{"formula": "Cl4Cs2F2Ge", "sg": "I4/mmm", "xc": "DFT-PBEsol", "conventional cell volume [Å³]": 493.6, "number of formula units Z": 2, "volume per atom [Å³]": 27.42}
{"formula": "Ba4CuPt2Sb4Zn", "sg": "Imm2", "xc": "DFT-PBEsol", "unit cell volume [Å³]": 693.6, "number of formula units Z": 2, "volume per atom [Å³]": 28.90}